Simulation summary

Compound & Space group & Functional & Remark & Formation enthalpy [eV/atom] \\
\hline
tetragonal In4Ga3AlAs8 & #115 & LDA & doubtful: it includes the strain energy of another functional's geometry & -0.26 \\
Ti2SiBiTe2 & P-4m2 & HSE06+D3(BJ) & - & -0.49 \\